1. GePN3 in P2_1: r²SCAN 46 component of the elastic stiffness tensor in Voigt notation -5.9 GPa
2. tellurium tetrafluoride in P2_12_12_1, hole transport: r2SCAN + SOC 300 K Seebeck coefficient when doped to 1e+18 carriers per cubic centimeter 655 μV/K, 300 K Seebeck coefficient when doped to 1e+19 carriers per cubic centimeter 457 μV/K, 300 K Seebeck coefficient when doped to 1e+20 carriers per cubic centimeter 265 μV/K, 300 K Seebeck coefficient when doped to 1e+21 carriers per cubic centimeter 104 μV/K
3. AlPd3Ni3Ti5 in Imm2, external pressure of 9 GPa: r²SCAN V/N 13.5 Å3/atom
4. Ruddlesden-Popper Ba2ZrO4 in I4/mmm, +1% uniaxial strain along [001]: rigid-ion Morse (force field) ΔE vs. the undeformed cell 0.929 meV per atom, longitudinal stress in uniaxial tension (+) or compression (−) 1.718 GPa
5. Ca2V(PO4)(P2O7) in P21/c: HSE06 theoretical bandgap energy 3.44 eV
6. CaVP2O7 in P21/c: HSE06 theoretical bandgap energy 4.11 eV
7. Sc2CF2 in P-3m1, sheet, 1 layer: vdW-DF3-opt1 cleaving energy 0.36 J/m²
8. ZnBaSi3O8 in P-1, 300 K: r²SCAN phonon frequency below which 50% of the heat is carried 43 cm^-1, phonon frequency below which 90% of the heat is carried 265 cm^-1
9. PdFe2As2 in I4/mmm: r²SCAN V/N 15.1 Å3/atom
10. Ca2Pt6GeAs in Pmmn: r²SCAN Ca-3d N(E_F) per eV per Ca atom 0.17, Pt-5d N(E_F) per eV per Pt atom 0.38, Ge-4s N(E_F) per eV per Ge atom 0.028, Ge-4p N(E_F) per eV per Ge atom 0.45, As-4s N(E_F) per eV per As atom 0.054, As-4p N(E_F) per eV per As atom 0.49
11. Sc4IrAu2Zn in R-3m: r²SCAN volume-specific absorption cross-section σ_abs/V of a small sphere in H₂O (400–700 nm) 22 μm²/μm³, volume-specific absorption cross-section σ_abs/V of a small sphere in H₂O (700–1350 nm) 7.3 μm²/μm³
12. Mg2Ni2PtZn5 in P4/mbm: r²SCAN Drude plasma frequency 4.65 eV, Fermi-surface rms average of v_F 6.36 ×10⁵ m/s, ρ·λ 15.6 ×10⁻¹⁶ Ω m², minimum plasma frequency 4.10 eV, max. plasma freq. 5.59 eV, ρ × λ (best axis) 12.2 ×10⁻¹⁶ Ω m²
13. GaZnIr in P-62m: r2SCAN+SOC density of states within about 0.2 eV of the Fermi energy 0.357 states/eV per atom
14. hexagonal cadmium(0001)/cubic niobium-tin(110) interface: r2SCAN+rVV10 ideal work of separation (W_sep) 3.02 J/m², closest atomic contact across the interface 2.90 Å, work function difference (Cd minus Nb3Sn) 0.28 eV
15. CaBa2SeO6 in Fm-3m: r²SCAN V/N 13.8 Å3/atom
16. CuHf in Cmcm, (010) facet: r2SCAN+rVV10 work function 3.74 eV
17. AuLaBaTeSe2 in Cmcm, vanadium on the La site: r2SCAN+rVV10 with HSE06 band edges (remark: further charges may be stable) unpaired electron number in the q = +1 state 1, unpaired electron number in the q = 0 state 2, unpaired electron number in the q = -1 state 3
18. Bi2Cs3 in C2/c: r2SCAN+rVV10 imaginary dielectric function ε_2 (interband only) at 0.5 eV 3.1, imaginary dielectric function ε_2 (interband only) at 0.75 eV 0.38, imaginary dielectric function ε_2 (interband only) at 1 eV 0.99, imaginary dielectric function ε_2 (interband only) at 1.25 eV 3.7, imaginary dielectric function ε_2 (interband only) at 1.5 eV 4.0, imaginary dielectric function ε_2 (interband only) at 2 eV 1.9
19. Pd2Ca3Sr4 in C2/m: r²SCAN ρλ figure of merit along the worst transport axis 77.4 ×10⁻¹⁶ Ω m²
20. IrTeI in P3m1: rMGGAC effective mass of electrons 0.82 m0
21. Ga8Ir3Tb3 in Immm: r²SCAN bulk modulus K 111 GPa
22. YCdRbBr5Cl in P1: r²SCAN highest Γ-point phonon frequency of the simulation cell 247.8 cm^-1, ΔE_mix vs. P312 RbCdYBr6 and P312 RbCdYCl6 -0.814 meV per atom
23. cubic rubidium manganese fluoride (100)/cubic silicon(100) interface: r2SCAN+rVV10 closest atomic contact across the interface 1.62 Å, interface dipole (ID) -1.80 eV
24. Al2O3 glass, Ta on the Al site (TaAl), ⟨…⟩ over sites: r²SCAN (remark: the same calculation in HSE06 failed its lab check; a learned potential made the glass) (+/2+) thermodynamic transition level above the valence band edge 2.43 eV, (0/+) thermodynamic transition level above the valence band edge 3.23 eV, (−/0) thermodynamic transition level above the valence band edge 3.81 eV, (−/+) thermodynamic transition level above the valence band edge 3.52 eV